Calculated properties

Crystal & Space group & Case & Functional & Remark & Result & experiment \\
\hline
Ti$_{3}$Fe$_{2}$Rh$_{3}$Sn$_{3}$ & Imm2 & - & DFT-r2SCAN & - & net magnetization 0.00 μB/atom & - \\
BaAl$_{2}$GeO$_{6}$ & C2/c & - & r2SCAN shifted to the HSE06 gap & - & principal refractive index at 589 nm (axis close to the bc-plane normal) 1.68; real part of the refractive index for E ∥ b at 589 nm 1.69; n at 589 nm along the indicatrix axis 7° from the crystallographic c axis 1.72 & - \\
Na2MnRh2Se6 & C2/m & - & DFT-r2SCAN & - & E(VB) − E(VB−1) in the spin channel of the valence-band maximum 0.01 eV & - \\
ordered MgHf$_{0.5}$Zr$_{0.5}$N$_{2}$ & P2/m & - & r2SCAN+SOC & - & n$_{i}$ at 900 K 1.7e+16 cm^-3 & - \\
SrV$_{10}$O$_{15}$ & Cmce & - & DFT-HSE06 & doubtful & maximum spin magnetic moment on a single atom 1.844 μ_B & - \\
YbPtZn & Pnma & - & DFT-r2SCAN & - & density of states at the Fermi energy including spin-orbit interaction 1.42 per eV per atom & - \\
La$_{5}$In$_{2}$Ge & Pbam & - & DFT-r2SCAN & - & bulk modulus 43 GPa & - \\
HfCu$_{4}$Si$_{2}$(201) surface & P4$_{2}$/mnm & - & DFT-r2SCAN & - & surface formation energy 1.83 J m⁻² & - \\
diyttrium trichloride & C2/m & valence-band holes & HSE06+SOC & The holes are so heavy that they may hop rather than move in bands, which the calculation assumes & 600 K Seebeck coefficient when doped to 1e+18 carriers per cubic centimeter 781 μV/K; 600 K Seebeck coefficient when doped to 1e+19 carriers per cubic centimeter 582 μV/K; 600 K Seebeck coefficient when doped to 1e+20 carriers per cubic centimeter 384 μV/K; 600 K Seebeck coefficient when doped to 1e+21 carriers per cubic centimeter 182 μV/K & - \\
Zr$_{6}$MoPd & I4/mmm & - & DFT-r2SCAN & - & volume 20.8 Å³ per atom & - \\
K$_{2}$La$_{2}$PaSe$_{6}$ & C2/m & - & r2SCAN+rVV10 & - & shortest Pa–Se bond length 2.87 Å; shortest La–Se bond length 3.01 Å; shortest K–Se bond length 3.32 Å & - \\
KCuUS$_{3}$(010) surface & Cmcm & K-terminated, with 2 S beneath & DFT-r2SCAN & - & surface formation energy 0.33 J m⁻² & - \\
amorphous SiO2 on 4H-SiC & - & - & r2SCAN with hybrid band edges & a learned potential made the glass & VBO (semiconductor − the insulator) 3.52 eV & the interface of SiO2 with SiC (4H): valence band offset 2.9 eV (SiC's edge is the higher, (0001) face, internal photoemission) \\
VRuCoSi$_{3}$ & R3m & - & TM & - & volume 13.9 Å³ per atom & - \\
vanadium(II) sulfide & P6$_{3}$/mmc & - & DFT-HSE06 & - & calculated smallest valence-to-conduction band separation at the same k-point 2.76 eV & - \\
Be$_{4}$Si$_{3}$CN$_{8}$ & C2 & - & PET-MAD-S 1.6 (machine-learned potential) & - & heat of formation -1.07 eV atom⁻¹ & - \\
CrCo$_{5}$Ga$_{4}$ & P4/mmm & - & DFT-r2SCAN & - & net magnetization 0.41 μB/atom & - \\
orthorhombic perovskite lead(II) zirconate & Pbam & - & DFT-r2SCAN & - & mean on-site interatomic force constant (IFC) for Pb 95 N/m; mean on-site interatomic force constant (IFC) for Zr 315 N/m; mean on-site interatomic force constant (IFC) for O 151 N/m & - \\
Pd$_{6}$In$_{2}$Sb & P$\bar{6}$2m & - & DFT-r2SCAN & - & ⟨V$_{Bader}$⟩(Pd) 17.6 Å3; ⟨V$_{Bader}$⟩(In) 15.7 Å3; ⟨V$_{Bader}$⟩(Sb) 16.5 Å3 & - \\
Cs$_{2}$VI$_{3}$F & Immm & - & DFT-PBEsol & - & lowest zone-center optical phonon frequency (negative if imaginary) 25.58 1/cm & - \\
Ba$_{2}$Sc$_{2}$Se$_{5}$ & Pnma & - & DFT-r2SCAN & - & net magnetization 0.00 μB/atom & - \\
PbMgBr$_{4}$ & P2/m & - & r2SCAN+rVV10 shifted to the HSE06 gap & - & refractive index in the long-wavelength limit 2.05; ε$_{∞}$ 4.19; index of refraction at 589 nm 2.12; zero-frequency electronic birefringence Δn(0) 0.136; birefringence Δn at 589 nm 0.156; Abbe coefficient 20 & - \\
ferroelectric strontium bismuth niobium oxide & - & N incorporated on the O sublattice, Wyckoff 8b, (x, y, z) = (0.08, 0.48, 0.2) & r2SCAN with HSE06 band edges & further charges may be stable & unpaired electron count at charge +3 2; unpaired electron count at charge -1 0.00 & - \\
Ca$_{2}$Rh$_{4}$GeAs$_{3}$ & P$\bar{4}$m2 & - & DFT-r2SCAN & - & volume 17.7 Å³ per atom & - \\
PbCdSe$_{2}$ & P6$_{3}$mc & - & DFT-r2SCAN & - & CBM effective mass 0.29 m_0 & - \\
Tb$_{2}$TeSe$_{2}$ & Immm & - & r2SCAN+rVV10 & - & shortest Tb–Se bond length 2.84 Å; shortest Tb–Te bond length 3.06 Å & - \\
Na$_{3}$NpF$_{8}$ & I4/mmm & - & r2SCAN+U & - & volume magnetization μ$_{0M}$ 0.15 T & - \\
Ag$_{2}$CdSnTe$_{3}$S & Cm & - & r2SCAN+rVV10 & - & shortest Sn–S bond length 2.46 Å; shortest Ag–S bond length 2.50 Å; shortest Cd–S bond length 2.59 Å; shortest Ag–Te bond length 2.76 Å; shortest Sn–Te bond length 2.76 Å & - \\
Im-3m Na(110) on P63/mmc Ti(10-11), fit 2 & - & - & r2SCAN+rVV10 & - & W$_{sep}$ 1.40 J m⁻²; shortest distance across the interface 3.08 Å; Φ(film) − Φ(substrate) -1.10 eV & - \\
InGaAlSb3 & Imm2 & Mg on Al's site, in the growth that favours it most & r2SCAN+rVV10 with HSE06 band edges & - & formation energy (charge 0, Fermi level at VBM) 0.71 eV; formation energy (charge -1, Fermi level at VBM) 0.73 eV & - \\
ordered Mn$_{3}$Ge$_{0.5}$Si$_{0.5}$ & P$\bar{6}$m2 & - & DFT-r2SCAN & - & calculated band gap 0.00 eV & - \\
Ni$_{5}$Zn$_{2}$B$_{2}$ & Cmce & - & DFT-r2SCAN & - & density of electronic states at ε$_{F}$ 0.37 per eV per atom & - \\